1. Cl₈H₂KRu (P1̄): r2SCAN+rVV10 magnetic moment 0.00 Bohr magnetons per atom
2. NbIr on Si(001): r2SCAN with HSE06 band edges (remark: this method failed its lab check) E_c − E_F at the interface 0.49 eV, E_F − E_v at the interface 0.62 eV
3. AuCa₂Ga₄Pt₃ (P4̄m2): r2SCAN meta-GGA 4p orbital population per Ga atom (occupied states) 2.4, normalized first moment of the occupied Ga 4p projected density of states about E_F -3.48 eV
4. Cu8FeGa7O16 (P1): r2SCAN meta-GGA G 32 GPa, Young's modulus E 86 GPa